{"formula": "rhombohedral AlCr₃S₈V", "sg": "R3m, #160", "xc": "r2SCAN", "electron mass (in the ab plane) [m_e]": 6.2, "electron mass (along c) [m_e]": 1.4}
{"formula": "BaZnCl4", "sg": "Pbcn", "xc": "r²SCAN+rVV10", "electron mass (along a) [m_e]": 0.41, "electron mass (along b) [m_e]": 0.54, "electron mass (along c) [m_e]": 0.61}